Compound & Symmetry & Theory & Result \\
\hline
CsGeIBr$_{2}$ & P4/mmm & r2SCAN+rVV10 & in-plane (ab) electron effective mass 1.0 m_e; electron effective mass along c 0.040 m_e \\
MoTlRbS$_{4}$ & Cmcm & r2SCAN+rVV10 & effective electron mass in the a direction 0.36 m_e; electron effective mass along b 0.63 m_e; electron effective mass along c 0.73 m_e \\
NiPdUO6 & P42nm & r2SCAN+U & in-plane (ab) electron effective mass 3.3 m_e; electron effective mass along c 30 m_e \\
LiCuVO$_{4}$ (lithium copper vanadate) & Imma & r2SCAN & effective electron mass in the a direction 3.7 m_e \\
HgBiYO$_{4}$ & C2/m & r2SCAN & electron effective mass along b 0.93 m_e; electron effective mass in a direction tilted 4 degrees from the a axis 1.5 m_e; electron m* at 4° relative to the a–b plane normal 3.9 m_e \\
ZnN$_{2}$F$_{2}$ & P$\bar{3}$m1 & r2SCAN+rVV10 & in-plane (ab) electron effective mass 0.59 m_e; electron effective mass along c 2.8 m_e \\
Ga2Se3 & C2/m & r2SCAN+rVV10 & electron effective mass along b 0.18 m_e; electron effective mass at 2° from the c axis 0.34 m_e; effective electron mass at 2° to the a* axis 1.5 m_e \\
MnCsSb & P4/nmm & r2SCAN+rVV10 & in-plane (ab) electron effective mass 0.38 m_e; electron effective mass along c 1.2 m_e \\
C$_{10}$H$_{22}$N$_{2}$O$_{4}$Zn & C2/c & r2SCAN+rVV10 & electron effective mass along b 14 m_e; electron m* at 4° relative to the a–b plane normal 20 m_e \\
MgMn3TiO8 & P1 & r2SCAN+U & electron effective mass in a direction tilted 18 degrees from the a axis 1.1 m_e; effective electron mass at 11° to the [111] direction 2.4 m_e; effective electron mass at 17° to the [1$\bar{1}$1] direction 10 m_e \\
CaSc2I6 & P-1 & r2SCAN+rVV10 & m$_{e}$* at 15° from the (010) plane normal 5.6 m_e; effective electron mass at 9° to the [1$\bar{1}$1] direction 20 m_e \\
TiLaO$_{3}$Br & C2/m & r2SCAN & electron effective mass along b 3.8 m_e; electron effective mass in a direction tilted 2 degrees from the a axis 24 m_e \\
PtAgAsS$_{2}$ & Cmc2$_{1}$ & r2SCAN & electron effective mass along c 0.27 m_e; effective electron mass in the a direction 0.32 m_e; electron effective mass along b 0.47 m_e \\
PuSr$_{2}$KO$_{5}$ & Immm & r2SCAN & electron effective mass along c 24 m_e \\
Rb4AgBr3 & Cmmm & r2SCAN+rVV10 & electron effective mass along c 0.39 m_e; effective electron mass in the a direction 1.1 m_e; electron effective mass along b 1.2 m_e \\
V$_{2}$PaRbO$_{8}$ & P$\bar{3}$m1 & r2SCAN & in-plane (ab) electron effective mass 1.5 m_e; electron effective mass along c 17 m_e \\
HgPrCsSe$_{3}$ & Cmcm & r2SCAN+rVV10 & effective electron mass in the a direction 0.25 m_e; electron effective mass along c 0.25 m_e; electron effective mass along b 0.44 m_e \\
AuYOTe & P4/nmm & r2SCAN & in-plane (ab) electron effective mass 0.61 m_e; electron effective mass along c 0.53 m_e \\
Na3CoPd3O8 & C2/m & r2SCAN+U & electron effective mass in a direction tilted 4 degrees from the a axis 0.86 m_e; electron effective mass along b 1.4 m_e; electron m* at 4° relative to the a–b plane normal 1.4 m_e \\
Au$_{2}$SrTe$_{2}$ & I4$_{1}$/amd & r2SCAN+rVV10 & in-plane (ab) electron effective mass 0.41 m_e; electron effective mass along c 0.20 m_e \\
Ag2PbTiF8 & P2/m & r2SCAN & electron effective mass along b 3.2 m_e; electron effective mass in a direction tilted 7 degrees from the a axis 8.8 m_e; electron m* at 7° relative to the a–b plane normal 15 m_e \\
NbScSr$_{2}$O$_{6}$ & C2/m & r2SCAN & electron effective mass along b 0.52 m_e; electron effective mass along c 0.62 m_e; electron effective mass m* parallel to the reciprocal axis a* 6.6 m_e \\
NaZn(OH)$_{3}$·3H$_{2}$O & P$\bar{1}$ & r2SCAN+rVV10 & electron effective mass in a direction tilted 5 degrees from the a axis 0.46 m_e; m$_{e}$* at 10° from the (010) plane normal 0.55 m_e; electron effective mass at 13° from the c axis 0.56 m_e \\
HfCe$_{2}$Cs$_{2}$Se$_{6}$ & C2/m & r2SCAN+rVV10 & electron effective mass along b 0.72 m_e; effective electron mass at 10° to the [101] direction 1.1 m_e; m$_{e}$* along [10$\bar{1}$] 2.6 m_e \\